{"formula": "silver aluminum ditelluride (AgAlTe₂)", "sg": "I4̄2d", "lab value": "band gap 2.27 eV (chalcopyrite, direct)", "xc": "HSE06, corrected for spin-orbit coupling", "theoretical energy gap [eV]": 1.89}